Computed values

We ran DFT (LDA) on SrSiO₃ (space group Pm-3m) (-1.6% uniaxial strain along [110]) and found that its theoretical E_gap is 3.16 eV.